With r²SCAN+rVV10, we obtain for orthorhombic ThAgFrS3 (Cmcm, orthorhombic) an average Bader volume per Fr atom of 40.9 Å³, an average Bader volume per Ag atom of 20.0 Å³, an average Bader volume per Th atom of 20.7 Å³ and an average Bader volume per S atom of 30.9 Å³.